DFT results

Crystal & Symmetry & System & Method & Result \\
\hline
rhombohedral barium titanate & R3m, rhombohedral & $\mathrm{V_{Ti}}$ center & r2SCAN with HSE06 band edges & number of unpaired electrons in the +2 charge state 0.00; number of unpaired electrons in the +1 charge state 1; number of unpaired electrons in the 0 charge state 0.00; number of unpaired electrons in the -4 charge state 0.00 \\
Sr$_3$P$_4$ & Fdd2, orthorhombic & $\mathrm{S_{P}}$ center, at (0.09, 0.17, 0.99) on the 16b Wyckoff position & r2SCAN+rVV10 with HSE06 band edges & number of unpaired electrons in the +1 charge state 0.00; number of unpaired electrons in the 0 charge state 1; number of unpaired electrons in the -1 charge state 0.00 \\